In0.5Ga0.5As/Hg0.5Cd0.5S on In0.5Ga0.5As(110) by HSE06 + SOC -> hole barrier from the first layer into the second 0.859 eV, calculated first layer's gap 0.680 eV, calculated second layer's gap 1.157 eV
InIr2Zr2 (space group P4/mbm, No. 127) by DFT-r2SCAN -> states at Fermi level with spin-orbit coupling 0.54 per eV per atom